* Mg2SiGeAs4 in I-4: r2SCAN+rVV10 unit-cell volume 380.9 Å³, number of formula units Z 2
* Cr2Al in I4/mmm: r2SCAN meta-GGA unit-cell volume 80.22 Å³, number of atoms in the cell 6
* 1T-hafnium diselenide in P$\bar{3}$m1, #164: r2SCAN+D3(BJ) unit-cell volume 75.66 Å³, number of atoms in the cell 3
* Pd$_{3}$As$_{2}$S$_{6}$ in P$\bar{3}$m1, #164: rev-vdW-DF2 unit-cell volume (Z = 1) 220.9 Å³
* delta-P3N5 in C2/c: r2SCAN meta-GGA unit-cell volume (32 atoms) 245.4 Å³
* barium copper silicide (Ba$_{2}$Cu$_{5}$Si$_{4}$) in C2/m, #12: r2SCAN meta-GGA unit-cell volume 433.2 Å³, number of formula units Z 2
* Na$_{2}$Fe(SO$_{4}$)$_{2}$ in C2, #5: r2SCAN meta-GGA unit-cell volume (26 atoms) 321.4 Å³, volume per atom 12.36 Å³
* Ba2CuTeO6 in I4/mmm: SevenNet-l3i5 (machine-learned potential) unit-cell volume (Z = 2) 285.4 Å³